Formula & System & Functional & Longest distance from Hf to its first shell of neighbours [Å] & Strain normal to the (001) plane [%] \\
\hline
orthorhombic-II HfO2 & +1.5% biaxial strain parallel to (001) & DFT-r2SCAN & 2.559 & -1.232 \\